Task: estimate the r2SCAN meta-GGA result for cubic WTi in Pm-3m, cubic.
Answer: total magnetic moment per formula unit 0.00 μB

Task: estimate the r2SCAN meta-GGA result for orthorhombic Ir3Ce2Si5 in Ibam, orthorhombic.
Answer: total magnetic moment per formula unit 0.00 μB

Task: estimate the r2SCAN+U result for monoclinic In2MnNiO6 in P2_1/c, monoclinic.
Answer: total magnetic moment per formula unit 5.0 μB

Task: estimate the r2SCAN+D3 result for tetragonal CuSr2O2Br2 in I4/mmm, tetragonal (remark: in its own antiferromagnetic order).
Answer: total magnetic moment per formula unit 0.00 μB

Q: What does r2SCAN meta-GGA give for orthorhombic Pd3La2Si in Pmm2, orthorhombic?
A: The total magnetic moment per formula unit is 0.00 μB.

Q: What does r2SCAN meta-GGA give for triclinic WAl3N5 in P1, triclinic?
A: The total magnetic moment per formula unit is 0.00 μB.

Task: estimate the r2SCAN+rVV10 result for PbSn7S8 in R3.
Answer: total magnetic moment per formula unit 0.00 μB

Task: estimate the r2SCAN meta-GGA result for tetragonal Cu3LuBa2O6 in P4/mmm, tetragonal.
Answer: total magnetic moment per formula unit 0.00 μB

Task: estimate the r2SCAN+rVV10 result for trigonal Ag2KCsTe2 in P-3m1, trigonal.
Answer: total magnetic moment per formula unit 0.00 μB

Q: What does r2SCAN meta-GGA give for Ru3Ir in R-3m?
A: The total magnetic moment per formula unit is 0.00 μB.

Q: What does DFT (PBEsol) give for Co3Cu in P4/mmm (remark: another spin order may be lower)?
A: The total magnetic moment per formula unit is 4.82 μB.

Q: What does r2SCAN meta-GGA give for hexagonal Al9Os2Ba in P6/mmm, hexagonal?
A: The total magnetic moment per formula unit is 0.00 μB.

Task: estimate the r2SCAN+rVV10 result for ThPt2Ge2 in P4/nmm.
Answer: total magnetic moment per formula unit 0.00 μB

Task: estimate the r2SCAN meta-GGA result for Ti4TaIr in C2/m.
Answer: total magnetic moment per formula unit 0.00 μB

Q: What does DFT (PBE) give for tetragonal Pt2MnCs in I-42d, tetragonal?
A: The total magnetic moment per formula unit is 0.00 μB.

Q: What does r2SCAN meta-GGA give for tetragonal CuHfSi2 in P4/nmm, tetragonal?
A: The total magnetic moment per formula unit is 0.00 μB.

Task: estimate the r2SCAN meta-GGA result for tetragonal Ti4KO8 in I4/m, tetragonal (remark: the magnetic order is undecided).
Answer: total magnetic moment per formula unit 1.00 μB

Task: estimate the HSE06 hybrid DFT result for trigonal Al7InAg8O16 in P-3m1, trigonal.
Answer: total magnetic moment per formula unit 0.00 μB

Q: What does r2SCAN+U give for rhombohedral Mn4HgBa6O15 in R32, rhombohedral?
A: The total magnetic moment per formula unit is 0.00 μB.

Task: estimate the HSE06 hybrid DFT result for rhombohedral CuFeSbAsS6 in R3, rhombohedral (remark: another spin order may be lower).
Answer: total magnetic moment per formula unit 0.96 μB

Task: estimate the r2SCAN meta-GGA result for trigonal RuLiGe in P-3m1, trigonal.
Answer: total magnetic moment per formula unit 0.00 μB

Task: estimate the DFT (PBEsol) result for V2CrP3 in P6322.
Answer: total magnetic moment per formula unit 0.00 μB

Q: What does PBE0 give for cubic BZO?
A: The total magnetic moment per formula unit is 0.00 μB.

Task: estimate the PBEsol+SOC result for monoclinic C16H28CuN2O2 in C2/c, monoclinic (remark: another spin order may be lower).
Answer: total magnetic moment per formula unit 1.00 μB

Q: What does r2SCAN+rVV10 give for hexagonal AlNaPH in P6_3mc, hexagonal?
A: The total magnetic moment per formula unit is 0.00 μB.

Q: What does r2SCAN meta-GGA give for Mn2Co5As in P4/mmm?
A: The total magnetic moment per formula unit is 15.37 μB.

Task: estimate the r2SCAN meta-GGA result for MgSn2F6 in P21/c.
Answer: total magnetic moment per formula unit 0.00 μB

Q: What does r2SCAN meta-GGA give for rhombohedral GaCo2La in R-3m, rhombohedral?
A: The total magnetic moment per formula unit is 0.00 μB.

Q: What does DFT (PBE) give for orthorhombic Ti2WHfO8 in Pmmm, orthorhombic (remark: another spin order may be lower)?
A: The total magnetic moment per formula unit is 1.05 μB.

Q: What does B3LYP give for C14 Os2Y?
A: The total magnetic moment per formula unit is 0.5 μB.

Task: estimate the r2SCAN meta-GGA result for CaTiSe2 in P21/m.
Answer: total magnetic moment per formula unit 0.00 μB

Q: What does HISS give for cubic In3ZnCo8Mn4 in Pm-3m, cubic (remark: another spin order may be lower)?
A: The total magnetic moment per formula unit is 29.44 μB.